Calculated properties

With r2SCAN-L, we obtain for C15 V₂Ta in Fd3̄m a near-Fermi-level density of states (DOS, window half-width ≈ 0.4 eV) of 1.484 states/eV per atom.
Calculations on the Sb_{Pt} defect (site 1 of 2) in Pt₃TiTe₈ in P3̄m1 (substitution level 1/12) with optB88-vdW yield a near-Fermi-level density of states (DOS, window half-width ≈ 0.4 eV) of 0.472 states/eV per atom.
With DFT (r2SCAN), we obtain for ZnAuPt₂ in P4/mmm a near-Fermi-level density of states (DOS, window half-width ≈ 0.4 eV) of 0.638 states/eV per atom.
With DFT (LDA), we obtain for the V_{Ni}⁰ defect (site 2 of 2) in CuNi₆Ge in P6̄m2 (24-atom supercell) a near-Fermi-level density of states (DOS, window half-width ≈ 0.4 eV) of 1.342 states/eV per atom, a DOS spin polarization near E_F of -19.89 % and a maximum spin magnetic moment on a single atom of 0.250 Bohr magnetons.
Calculations on the V_{Pd}⁰ defect (12-fold site) in Pd₅La₂Si₂ in P4/mmm (36-atom supercell) with DFT-PBEsol yield a near-Fermi-level density of states (DOS, window half-width ≈ 0.4 eV) of 0.474 states/eV per atom.
Calculations on Co₂ZrGe₃ in I4/mmm ((001)-plane biaxial strain: -1%) with DFT (r2SCAN) yield a near-Fermi-level density of states (DOS, window half-width ≈ 0.4 eV) of 0.566 states/eV per atom, an elastic strain energy of 2.641 meV atom⁻¹ and a mean biaxial stress (tension positive) of -2.532 GPa.
Calculations on CrWO₄ in Immm with DFT-PBEsol (remark: doubtful: the cell's symmetry or starting geometry may have kept it from a lower structure) yield a near-Fermi-level density of states (DOS, window half-width ≈ 0.4 eV) of 0.284 states/eV per atom.
Calculations on CoIr₉Ru₂ in P4/mmm (at p = 4.5 GPa) with SCAN+rVV10 yield a near-Fermi-level density of states (DOS, window half-width ≈ 0.4 eV) of 0.873 states/eV per atom, a DOS spin polarization near E_F of -1.34 % and a maximum spin magnetic moment on a single atom of 1.995 Bohr magnetons.